Crystal & Space group & System & Method & Remark & Volume [Å³/atom] \\
\hline
Na$_2$Ga$_2$O$_2$SSe & Pm, no. 6 & - & MACE-MPA-0 (machine-learned potential) & - & 19.8 \\
RuPtO$_4$ & Cmmm, no. 65 & at p = 2 GPa & SevenNet-0 (machine-learned potential) & - & 11.0 \\
LaZrGe & Fmmm & - & HSE12s & - & 25.7 \\
PtK₂Cl₄F₂ & I4/mmm, No. 139 & - & r2SCAN & - & 23.3 \\
Ce3PdIn11 & P4/mmm & - & r2SCAN & - & 25.1 \\
YNi2F7 & P21 & - & r²SCAN+U & - & 11.7 \\
SrZr$_x$Sn$_{1-x}$O$_3$ (x = 0.625) & I4/mcm, no. 140 & configurationally random alloy & r2SCAN & The cell didn't keep the structure that is given, since the atoms of one kind of site moved 0.33 Å together, so its values are those of a distorted form & 13.7 \\
YPdAg$_4$ & R3m, no. 160 & - & r²SCAN+SOC & - & 18.9 \\